First-principles data

ScGa₂MoO₆ in C2/c, #15 by r²SCAN+U -> molar heat capacity at constant volume at 50 K 20 J/(mol K), molar heat capacity at constant volume at 100 K 68 J/(mol K), molar heat capacity at constant volume at 200 K 143 J/(mol K), molar heat capacity at constant volume at 298 K 185 J/(mol K), molar heat capacity at constant volume at 600 K 229 J/(mol K), molar heat capacity at constant volume at 1000 K 242 J/(mol K)
Zn₄P₆N₁₂Te in I4̄3m, #217 by r²SCAN -> molar heat capacity at constant volume at 50 K 44 J/(mol K), molar heat capacity at constant volume at 100 K 126 J/(mol K), molar heat capacity at constant volume at 200 K 255 J/(mol K), molar heat capacity at constant volume at 298 K 345 J/(mol K), molar heat capacity at constant volume at 600 K 483 J/(mol K), molar heat capacity at constant volume at 1000 K 536 J/(mol K)
ordered Hg₀.₂₅Zn₀.₇₅S in P4̄3m, #215 by r²SCAN -> molar heat capacity at constant volume at 50 K 14.4 J/(mol K), molar heat capacity at constant volume at 100 K 27.6 J/(mol K), molar heat capacity at constant volume at 200 K 41.2 J/(mol K), molar heat capacity at constant volume at 298 K 45.6 J/(mol K), molar heat capacity at constant volume at 600 K 48.8 J/(mol K), molar heat capacity at constant volume at 1000 K 49.4 J/(mol K)
Pd₃In₇ in Im3̄m, #229 by r²SCAN -> molar heat capacity at constant volume at 50 K 125 J/(mol K), molar heat capacity at constant volume at 100 K 202 J/(mol K), molar heat capacity at constant volume at 200 K 236 J/(mol K), molar heat capacity at constant volume at 298 K 243 J/(mol K), molar heat capacity at constant volume at 600 K 248 J/(mol K), molar heat capacity at constant volume at 1000 K 249 J/(mol K)
verneite (Na₂Ca₃Al₂F₁₄) by r²SCAN -> molar heat capacity at constant volume at 50 K 69 J/(mol K), molar heat capacity at constant volume at 100 K 195 J/(mol K), molar heat capacity at constant volume at 200 K 359 J/(mol K), molar heat capacity at constant volume at 298 K 430 J/(mol K), molar heat capacity at constant volume at 600 K 498 J/(mol K), molar heat capacity at constant volume at 1000 K 514 J/(mol K)
InAlSeS₂ in Cmc2₁, #36 by r²SCAN+rVV10 -> molar heat capacity at constant volume at 50 K 32.0 J/(mol K), molar heat capacity at constant volume at 100 K 66.0 J/(mol K), molar heat capacity at constant volume at 200 K 99.5 J/(mol K), molar heat capacity at constant volume at 298 K 111.5 J/(mol K), molar heat capacity at constant volume at 600 K 121.0 J/(mol K), molar heat capacity at constant volume at 1000 K 123.5 J/(mol K)
Ag₂In₂Te₃S in C2, #5 by r²SCAN+rVV10 -> molar heat capacity at constant volume at 50 K 99.2 J/(mol K), molar heat capacity at constant volume at 100 K 152.8 J/(mol K), molar heat capacity at constant volume at 200 K 184.0 J/(mol K), molar heat capacity at constant volume at 298 K 192.0 J/(mol K), molar heat capacity at constant volume at 600 K 197.6 J/(mol K), molar heat capacity at constant volume at 1000 K 199.2 J/(mol K)
FeSnSbO₆ in P4₂nm, #102 by r²SCAN+U -> molar heat capacity at constant volume at 50 K 16.2 J/(mol K), molar heat capacity at constant volume at 100 K 58.5 J/(mol K), molar heat capacity at constant volume at 200 K 126.0 J/(mol K), molar heat capacity at constant volume at 298 K 164.7 J/(mol K), molar heat capacity at constant volume at 600 K 205.2 J/(mol K), molar heat capacity at constant volume at 1000 K 216.9 J/(mol K)
ordered Hg₀.₅Zn₀.₅Te in Pna2₁, #33 by r²SCAN+rVV10 -> molar heat capacity at constant volume at 50 K 25.8 J/(mol K), molar heat capacity at constant volume at 100 K 40.0 J/(mol K), molar heat capacity at constant volume at 200 K 47.0 J/(mol K), molar heat capacity at constant volume at 298 K 48.6 J/(mol K), molar heat capacity at constant volume at 600 K 49.6 J/(mol K), molar heat capacity at constant volume at 1000 K 49.8 J/(mol K)
CaV₂O(PO₄)₂ in Pnma, #62 by r²SCAN+U -> molar heat capacity at constant volume at 50 K 29 J/(mol K), molar heat capacity at constant volume at 100 K 90 J/(mol K), molar heat capacity at constant volume at 200 K 179 J/(mol K), molar heat capacity at constant volume at 298 K 232 J/(mol K), molar heat capacity at constant volume at 600 K 305 J/(mol K), molar heat capacity at constant volume at 1000 K 330 J/(mol K)
Ba₂(CN₂)Cl₂ in C2/m, #12 by r²SCAN+rVV10 -> molar heat capacity at constant volume at 50 K 51.1 J/(mol K), molar heat capacity at constant volume at 100 K 98.0 J/(mol K), molar heat capacity at constant volume at 200 K 130.2 J/(mol K), molar heat capacity at constant volume at 298 K 142.8 J/(mol K), molar heat capacity at constant volume at 600 K 158.9 J/(mol K), molar heat capacity at constant volume at 1000 K 166.6 J/(mol K)
4Hc-tantalum diselenide (TaSe2) by r²SCAN+rVV10 -> molar heat capacity at constant volume at 50 K 21.0 J/(mol K), molar heat capacity at constant volume at 100 K 47.7 J/(mol K), molar heat capacity at constant volume at 200 K 66.0 J/(mol K), molar heat capacity at constant volume at 298 K 70.5 J/(mol K)
beryllium sulfide (BeS) in P4₂/mnm, #136 by r²SCAN -> molar heat capacity at constant volume at 50 K 2.8 J/(mol K), molar heat capacity at constant volume at 100 K 11.6 J/(mol K), molar heat capacity at constant volume at 200 K 27.4 J/(mol K), molar heat capacity at constant volume at 298 K 36.6 J/(mol K), molar heat capacity at constant volume at 600 K 45.8 J/(mol K), molar heat capacity at constant volume at 1000 K 48.4 J/(mol K); vs experimental value: BeS (F-43m): heat capacity 34 J/(mol K) (298 K)
ordered Cd₀.₅Zn₀.₅S in P4̄m2, #115 by r²SCAN -> molar heat capacity at constant volume at 50 K 14.8 J/(mol K), molar heat capacity at constant volume at 100 K 28.0 J/(mol K), molar heat capacity at constant volume at 200 K 41.4 J/(mol K), molar heat capacity at constant volume at 298 K 45.8 J/(mol K), molar heat capacity at constant volume at 600 K 48.8 J/(mol K), molar heat capacity at constant volume at 1000 K 49.4 J/(mol K)
NiAlCrO4 in P41 by r²SCAN+U -> molar heat capacity at constant volume at 50 K 8.4 J/(mol K), molar heat capacity at constant volume at 100 K 32.9 J/(mol K), molar heat capacity at constant volume at 200 K 87.5 J/(mol K), molar heat capacity at constant volume at 298 K 122.5 J/(mol K), molar heat capacity at constant volume at 600 K 158.2 J/(mol K), molar heat capacity at constant volume at 1000 K 168.7 J/(mol K)
Zr₃Ni₄Bi₄ in I4̄2m, #121 by r²SCAN -> molar heat capacity at constant volume at 50 K 87 J/(mol K), molar heat capacity at constant volume at 100 K 185 J/(mol K), molar heat capacity at constant volume at 200 K 245 J/(mol K), molar heat capacity at constant volume at 298 K 261 J/(mol K), molar heat capacity at constant volume at 600 K 271 J/(mol K), molar heat capacity at constant volume at 1000 K 273 J/(mol K)
K2PtCl6-type rubidium hexachlorotellurate (Rb2TeCl6) by r²SCAN+rVV10 -> molar heat capacity at constant volume at 50 K 115.2 J/(mol K), molar heat capacity at constant volume at 100 K 171.9 J/(mol K), molar heat capacity at constant volume at 200 K 206.1 J/(mol K), molar heat capacity at constant volume at 298 K 216.0 J/(mol K), molar heat capacity at constant volume at 600 K 222.3 J/(mol K), molar heat capacity at constant volume at 1000 K 224.1 J/(mol K)
olivine-type NaErGeO₄ by r²SCAN -> molar heat capacity at constant volume at 50 K 23.1 J/(mol K), molar heat capacity at constant volume at 100 K 61.6 J/(mol K), molar heat capacity at constant volume at 200 K 110.6 J/(mol K), molar heat capacity at constant volume at 298 K 135.1 J/(mol K), molar heat capacity at constant volume at 600 K 161.7 J/(mol K), molar heat capacity at constant volume at 1000 K 169.4 J/(mol K)
ZnGeAsP in R3m by r²SCAN -> molar heat capacity at constant volume at 50 K 25.6 J/(mol K), molar heat capacity at constant volume at 100 K 54.4 J/(mol K), molar heat capacity at constant volume at 200 K 81.6 J/(mol K), molar heat capacity at constant volume at 298 K 90.4 J/(mol K), molar heat capacity at constant volume at 600 K 97.2 J/(mol K), molar heat capacity at constant volume at 1000 K 98.8 J/(mol K)
FeScIrO₆ in P3̄1c, #163 by r²SCAN+U -> molar heat capacity at constant volume at 50 K 18.9 J/(mol K), molar heat capacity at constant volume at 100 K 60.3 J/(mol K), molar heat capacity at constant volume at 200 K 130.5 J/(mol K), molar heat capacity at constant volume at 298 K 169.2 J/(mol K), molar heat capacity at constant volume at 600 K 207.9 J/(mol K), molar heat capacity at constant volume at 1000 K 217.8 J/(mol K)
Sn₂SiS₄ in P2₁/c, #14 by r²SCAN+rVV10 -> molar heat capacity at constant volume at 50 K 54.6 J/(mol K), molar heat capacity at constant volume at 100 K 98.0 J/(mol K), molar heat capacity at constant volume at 200 K 139.3 J/(mol K), molar heat capacity at constant volume at 298 K 155.4 J/(mol K), molar heat capacity at constant volume at 600 K 169.4 J/(mol K), molar heat capacity at constant volume at 1000 K 172.9 J/(mol K)
PNF₂ in Cmc2₁, #36 by r²SCAN+rVV10 -> molar heat capacity at constant volume at 50 K 18.8 J/(mol K), molar heat capacity at constant volume at 100 K 30.8 J/(mol K), molar heat capacity at constant volume at 200 K 50.0 J/(mol K), molar heat capacity at constant volume at 298 K 63.6 J/(mol K), molar heat capacity at constant volume at 600 K 84.4 J/(mol K), molar heat capacity at constant volume at 1000 K 93.2 J/(mol K)
Ag₃AuS₂ in I4₁32, #214 by r²SCAN -> molar heat capacity at constant volume at 50 K 79.2 J/(mol K), molar heat capacity at constant volume at 100 K 114.0 J/(mol K), molar heat capacity at constant volume at 200 K 136.8 J/(mol K), molar heat capacity at constant volume at 298 K 143.4 J/(mol K), molar heat capacity at constant volume at 600 K 148.2 J/(mol K), molar heat capacity at constant volume at 1000 K 148.8 J/(mol K)
SrCdB2O5 in C2/c by r²SCAN -> molar heat capacity at constant volume at 50 K 29.7 J/(mol K), molar heat capacity at constant volume at 100 K 72.0 J/(mol K), molar heat capacity at constant volume at 200 K 119.7 J/(mol K), molar heat capacity at constant volume at 298 K 147.6 J/(mol K), molar heat capacity at constant volume at 600 K 191.7 J/(mol K), molar heat capacity at constant volume at 1000 K 210.6 J/(mol K)
Mg₂Al₂Se₅ in P3̄m1, #164 by r²SCAN+rVV10 -> molar heat capacity at constant volume at 50 K 59.4 J/(mol K), molar heat capacity at constant volume at 100 K 127.8 J/(mol K), molar heat capacity at constant volume at 200 K 186.3 J/(mol K), molar heat capacity at constant volume at 298 K 205.2 J/(mol K), molar heat capacity at constant volume at 600 K 219.6 J/(mol K), molar heat capacity at constant volume at 1000 K 222.3 J/(mol K)
Ca(N2H4)2(BH4)2 in C2/m by r²SCAN+rVV10 -> molar heat capacity at constant volume at 50 K 41 J/(mol K), molar heat capacity at constant volume at 100 K 101 J/(mol K), molar heat capacity at constant volume at 200 K 177 J/(mol K), molar heat capacity at constant volume at 298 K 225 J/(mol K), molar heat capacity at constant volume at 600 K 338 J/(mol K), molar heat capacity at constant volume at 1000 K 428 J/(mol K)
aluminum monoxycarbide (Al2CO) in Pna2₁, #33 by r²SCAN -> molar heat capacity at constant volume at 50 K 2.8 J/(mol K), molar heat capacity at constant volume at 100 K 16.0 J/(mol K), molar heat capacity at constant volume at 200 K 46.0 J/(mol K), molar heat capacity at constant volume at 298 K 65.6 J/(mol K), molar heat capacity at constant volume at 600 K 88.4 J/(mol K), molar heat capacity at constant volume at 1000 K 95.2 J/(mol K)
copper indium sulfide (CuInS2) in Pna2₁, #33 by r²SCAN -> molar heat capacity at constant volume at 50 K 30.8 J/(mol K), molar heat capacity at constant volume at 100 K 57.2 J/(mol K), molar heat capacity at constant volume at 200 K 83.2 J/(mol K), molar heat capacity at constant volume at 298 K 91.6 J/(mol K), molar heat capacity at constant volume at 600 K 97.6 J/(mol K), molar heat capacity at constant volume at 1000 K 98.8 J/(mol K)
Cu₂ZnSiSeS₃ in Cm, #8 by r²SCAN -> molar heat capacity at constant volume at 50 K 50.4 J/(mol K), molar heat capacity at constant volume at 100 K 103.2 J/(mol K), molar heat capacity at constant volume at 200 K 157.6 J/(mol K), molar heat capacity at constant volume at 298 K 177.6 J/(mol K), molar heat capacity at constant volume at 600 K 193.6 J/(mol K), molar heat capacity at constant volume at 1000 K 197.6 J/(mol K)
MgMnO₃ in R3̄, #148 by r²SCAN+U -> molar heat capacity at constant volume at 50 K 4.0 J/(mol K), molar heat capacity at constant volume at 100 K 21.5 J/(mol K), molar heat capacity at constant volume at 200 K 62.5 J/(mol K), molar heat capacity at constant volume at 298 K 87.5 J/(mol K), molar heat capacity at constant volume at 600 K 113.0 J/(mol K), molar heat capacity at constant volume at 1000 K 120.5 J/(mol K)
GdGaGe₂O₇ in P2₁/c, #14 by r²SCAN -> molar heat capacity at constant volume at 50 K 32 J/(mol K), molar heat capacity at constant volume at 100 K 87 J/(mol K), molar heat capacity at constant volume at 200 K 160 J/(mol K), molar heat capacity at constant volume at 298 K 201 J/(mol K), molar heat capacity at constant volume at 600 K 250 J/(mol K), molar heat capacity at constant volume at 1000 K 265 J/(mol K)
Gd₃AuO₆ in P1̄, #2 by r²SCAN -> molar heat capacity at constant volume at 50 K 44 J/(mol K), molar heat capacity at constant volume at 100 K 97 J/(mol K), molar heat capacity at constant volume at 200 K 168 J/(mol K), molar heat capacity at constant volume at 298 K 203 J/(mol K), molar heat capacity at constant volume at 600 K 236 J/(mol K), molar heat capacity at constant volume at 1000 K 244 J/(mol K)